Sr4TiN4 (space group P-1) / DFT-r2SCAN / net magnetic moment μ: 0.00 μB/atom